[r²SCAN] Mg7NiO8 in Fm-3m: atomic volume = 9 Å³/atom
[r²SCAN] BaMg2Zn6 in Immm: volume-normalised absorption cross-section of a small spherical particle in water over 400–700 nm = 14 μm²/μm³, volume-normalised absorption cross-section of a small spherical particle in water over 700–1350 nm = 4.4 μm²/μm³